{"compound": "Sc2In4Te5S3", "space_group": "Pm", "method": "rev-vdW-DF2", "theoretical energy band gap [eV]": 0.00}
{"compound": "SiTe2", "space_group": "I-42d", "system": "+1.6% strain along [001], no Poisson relaxation", "method": "LDA", "remark": "doubtful: it relaxed to a cell whose proportions differ from the given one's by over 8%", "E_strain [meV atom⁻¹]": 0.568, "longitudinal stress in uniaxial tension (+) or compression (−) [GPa]": 0.577}
{"compound": "K2BrCl8", "space_group": "P-1", "method": "r2SCAN+rVV10", "E_hull [meV atom⁻¹]": 95, "atomization energy per atom [eV per atom]": 2.14, "crystallographic density Dx [g cm⁻³]": 2.29}
{"compound": "ZnCr2ZrSe6", "space_group": "Pmma", "method": "r2SCAN+rVV10", "volume per atom [A^3/atom]": 22.2}
{"compound": "Rb2SF4Br2", "space_group": "I4/mmm", "method": "PBEsol", "remark": "doubtful", "effective mass of electrons [mₑ]": 0.45}
{"compound": "corundum (Al2O3)", "system": "fluorine at the oxygen position adjacent to lanthanum at the aluminum position", "method": "HSE06", "remark": "some electrons of F_O–La_Al(-2) may be the host's own", "net magnetic moment of the defect with charge -2 [μB]": 1}
{"compound": "ε-Cu3Sn", "space_group": "Cmcm", "method": "r²SCAN", "wavelength of the reflectance dip [nm]": 660, "reflectance at the dip [%]": 49}
{"compound": "Sm2Ni3Si5", "space_group": "Ibam", "method": "r²SCAN", "avg. Im ε_inter for λ from 800 to 2500 nm": 37}
{"compound": "UCo5", "space_group": "R-3m", "system": "nonmagnetic calculation", "method": "r²SCAN", "crystallographic density Dx [g cm⁻³]": 12.11, "atomization energy per atom [eV per atom]": 4.61, "density of states at the Fermi level [per eV per atom]": 1.57}
{"compound": "Sr2Al2SiO7", "space_group": "P21", "method": "r²SCAN", "average on-site force constant of Sr [N/m]": 121, "average on-site force constant of Al [N/m]": 460, "average on-site force constant of Si [N/m]": 750, "average on-site force constant of O [N/m]": 285}
{"compound": "(121) perovskite DyFeO3 surface", "system": "O-terminated, with 2 O, O and O beneath", "method": "r2SCAN+U", "remark": "4f levels left out", "theoretical surface bandgap Eg [eV]": 2.16}
{"compound": "Sr2LaTaO6", "space_group": "C2/m", "method": "HSE06", "crystallographic density Dx [g cm⁻³]": 6.484, "avg. NN distance rNN [Å]": 2.138, "lattice constant a [Å]": 10.20, "b-axis length [Å]": 5.975, "cell parameter along the c axis [Å]": 6.000, "angle between the a and c axes of the conventional cell [°]": 124.1}
{"compound": "Sc2CoSi3", "space_group": "Cm", "method": "r²SCAN", "Fermi-level density of states [per eV per atom]": 0.55}
{"compound": "CoSn8", "space_group": "P-62m", "method": "AM05", "volume per atom [A^3/atom]": 24.3}
{"compound": "Ba4BiPO", "space_group": "I4mm", "method": "r2SCAN and r2SCAN+rVV10", "remark": "signs depend on the cell's orientation", "r33 (electronic contribution) [pm/V]": -2.62, "r51 (electronic contribution) [pm/V]": 0.92, "r13 (electronic contribution) [pm/V]": 0.87}
{"compound": "Ge5Si2C", "space_group": "Cm", "system": "neutral vacancy on the germanium sublattice (site 2 of 5), 32-atom cell, μi = μi(pure element)", "method": "HSE06", "remark": "doubtful: it includes the strain energy of another functional's geometry", "formation energy E_f [eV]": 2.44}